- HfZrO4 (space group Pc), Ta on Hf's site next to a vacancy of Zr, an ordered alloy: PBE0 (remark: some electrons of Ta_Hf–v_Zr(-7) may be the host's own; Ta_Hf–v_Zr(-7) may not be converged; Ta_Hf–v_Zr can rearrange into a lower defect; some electrons of Ta_Hf(-3) may be the host's own; v_Zr can rearrange into a lower defect) E_b for Ta_Hf^3- + Va_Zr^4- → (Ta_Hf-Va_Zr)^7- (positive means attraction) -0.99 eV
- BaRu4Sb12 (space group Im-3): DFT-r2SCAN average Bader volume of Ba 25.4 Å^3, average Bader volume of Ru 19.7 Å^3, average Bader volume of Sb 25.7 Å^3
- C26H32N4NiO4P2S4 (space group P-1): r²SCAN+rVV10 shifted to the HSE06 gap direct optical absorption onset E_onset at 1 μm⁻¹ 4.14 eV, calculated E_onset − E_g 0.45 eV, direct optical absorption onset E_onset at 10 μm⁻¹ 4.68 eV, direct absorption coefficient at 589 nm 0.00 per μm, ideal solar cell efficiency for a 0.5 μm thick absorber with direct absorption only 0.0 %
- orthorhombic C7H3NO6U (space group P212121): r²SCAN+rVV10 E_above_hull 175 meV per atom, crystal binding energy relative to isolated atoms 5.97 eV/atom, density 3.21 g/cm³, ΔE_f with SOC -1.035 eV/atom
- Fm-3m Cu(111) on P-3m1 ZrSe2(0001): r²SCAN+rVV10 (remark: this method failed a lab check: work of separation) W_sep 1.04 J m⁻²
- orthorhombic BeCdS2 (space group Pna21): r²SCAN, of the electrons alone, at long wavelengths birefringence 0.061, n 2.305
- LuGaO3 (space group P63cm), electrons: r²SCAN + SOC S (300 K, doping 1e+18 cm⁻³) -364 uV/K, S (300 K, doping 1e+19 cm⁻³) -176 uV/K, S (300 K, doping 1e+20 cm⁻³) -54 uV/K
- BiTa2O6F (space group Imma): DFT-r2SCAN stiffness matrix element C11 311 GPa, stiffness matrix element C12 68.9 GPa, stiffness matrix element C13 102 GPa, stiffness matrix element C22 281 GPa, stiffness matrix element C23 70.9 GPa, stiffness matrix element C33 235 GPa
- YB12(111) on top of Rb2Te(111): r²SCAN+rVV10 shortest interatomic distance across the interface 3.22 Å
- trigonal Zr4CSb2P (space group P-3m1): PET-OMat-S (machine-learned potential) wavenumber of the lowest-lying optical phonon at the Brillouin zone centre (negative if imaginary) 85.71 cm⁻¹
- amorphous Al0.88Si0.12O0.624N0.624: r²SCAN+rVV10 (remark: a learned potential made the glass; this method failed its lab check; its conductivities tend to be low) AF thermal conductivity at 100 K 0.550 W/mK, AF thermal conductivity at 150 K 0.894 W/mK, AF thermal conductivity at 200 K 1.16 W/mK, AF thermal conductivity at 250 K 1.36 W/mK, AF thermal conductivity at 400 K 1.69 W/mK, AF thermal conductivity at 500 K 1.80 W/mK
- RaMn2F6 (space group P-31m): r²SCAN+U electron effective mass for density of states calculations 0.31 mₑ, effective density of states in the conduction band at room temperature 4.4e+18 cm^-3, energy separation to the next conduction band of the same spin 2.91 eV, separation between E_c↑ and E_c↓ 0.58 eV, hole effective mass m_h* 13 mₑ, hole DOS mass m_dh 11 mₑ
- orthorhombic NiK2S2 (space group Immm): DFT-r2SCAN cell volume per atom 22.6 Å^3/atom
- Fr2HfCl6 (space group P-3m1): SG4 calculated min. direct gap 4.278 eV
- InPaSe3 (space group Cmcm): DFT-HSE06 calculated smallest direct gap 1.75 eV, calculated E_gap with SO coupling 1.31 eV, calculated smallest direct gap including spin–orbit coupling (SOC) 1.54 eV
- orthorhombic Bi6Pd5 (space group Immm): DFT-r2SCAN ε_2^inter(0.5 eV) 100, ε_2^inter(0.75 eV) 56, ε_2^inter(1 eV) 34, ε_2^inter(1.25 eV) 28, ε_2^inter(1.5 eV) 26, ε_2^inter(2 eV) 16
- delafossite CoPdO2, +1% uniaxial strain parallel to [0001]: DFT-PBEsol cell volume per atom 10.1 Å^3/atom
- BaO2H2(001)/AgAuF4(112): r²SCAN+rVV10 with HSE06 band edges valence band offset (BaO2H2 relative to AgAuF4) 0.28 eV, conduction band offset (BaO2H2 relative to AgAuF4) 4.46 eV
- trigonal ordered In0.75Ga0.25Te0.5Se0.5 (space group P3m1), neutral vacant Ga site (VGa) (site 1 of 2), 48-atom cell, μ_i = μ_i(pure element): r²SCAN+D3(BJ) ΔE_f 2.39 eV
- La2MgPt3Si4 (space group P-4m2): DFT-r2SCAN La-5d N(E_F) per eV per La atom 0.44, La-4f N(E_F) per eV per La atom 0.085, Pt-5d N(E_F) per eV per Pt atom 0.19, Si-3p N(E_F) per eV per Si atom 0.30
- orthorhombic In5S5Br (space group Pmn21), at T = 300 K: DFT-r2SCAN phonon thermal conductivity (κ_ph) 0.59 W/mK, monoisotopic lattice thermal conductivity 0.59 W/mK, phonon thermal conductivity for a grain size of 100 nm 0.54 W/mK, lattice contribution to the thermal diffusivity 0.37 mm²/s, volumetric heat capacity at constant volume 1.57 MJ/(m³ K), heat-capacity-weighted anharmonic linewidth (% of frequency) 5.2
- orthorhombic Sn2CoY3 (space group Pnma): DFT-r2SCAN n(Y 4d) per atom summed over filled states 2.0, mean energy of the filled yttrium 4d states measured from the Fermi level -1.90 eV, n(Co 3d) per atom summed over filled states 7.8, mean energy of the filled cobalt 3d states measured from the Fermi level -2.01 eV, n(Sn 5s) per atom summed over filled states 1.3, mean energy of the filled tin 5s states measured from the Fermi level -7.68 eV
- Ca2Pd2AgIn5 (space group P4/mbm): DFT-r2SCAN average Bader charge of Ca 1.38 e, average Bader charge of Pd -1.02 e, average Bader charge of Ag -0.30 e, average Bader charge of In -0.09 e
- trigonal Zn3Cd3S2Te4 (space group P3m1), strained +1.12% in shear between [1-100] and [0001]: DFT (LDA) strain energy 0.162 meV per atom, shear stress σ_s 0.172 GPa
- Co8Ga (space group I4/mmm): DFT-r2SCAN average Bader charge of Co -0.02 e, average Bader charge of Ga 0.18 e
- monoclinic CuPd2Sr2 (space group C2/c): DFT-r2SCAN Drude plasma frequency 3.44 eV, rms Fermi velocity ⟨v_F²⟩^(1/2) 5.81 ×10⁵ m/s, bulk resistivity × electron mean free path 25.2 ×10⁻¹⁶ Ω m², ħω_p,min 3.14 eV, ω_p,max 3.89 eV, ρλ along the most favorable axis 20.3 ×10⁻¹⁶ Ω m²
- PbGaAlO4 (space group P4/nbm): DFT-PBEsol bulk modulus B 75 GPa
- TlMgCrF6 (space group Ima2): r²SCAN+U site-averaged Cr spin moment (incl. induced contributions) 3 μB
- In0.5Al0.375Ga0.125As0.125P0.875/In0.5Al0.5As0.5P0.5 heterostructure, pseudomorphic on GaAs(001): HSE06 + SOC conduction band offset (In0.5Al0.5As0.5P0.5 relative to In0.5Al0.375Ga0.125As0.125P0.875) -0.008 eV, valence band offset (In0.5Al0.375Ga0.125As0.125P0.875 relative to In0.5Al0.5As0.5P0.5) -0.195 eV, calculated bandgap of In0.5Al0.375Ga0.125As0.125P0.875 2.133 eV, calculated bandgap of In0.5Al0.5As0.5P0.5 1.930 eV
- Ti2C (space group P-3m1): DFT-r2SCAN real part ε_1 of the complex permittivity for 633 nm light 3.9, ε_2 at 633 nm 10
- cubic CrMo2W (space group F-43m): DFT-r2SCAN color coordinate L* 81, a* -1, b* (CIELAB color) -2, metric chroma C*_ab 2
- orthorhombic ReNaO2F2 (space group Cmcm): DFT-r2SCAN average local spin moment of rhenium inside atom-centered spheres 0.31 μB